Computed values

(111)-oriented TiSi surface (Cmcm), outermost layer Si, subsurface Ti; r2SCAN; outer atoms move out from slab middle (Si) 0.11 Å
ZnB4O7 (Cmcm), (100) surface, ending in O over B; r2SCAN; outer atoms move out from slab middle (O) 0.07 Å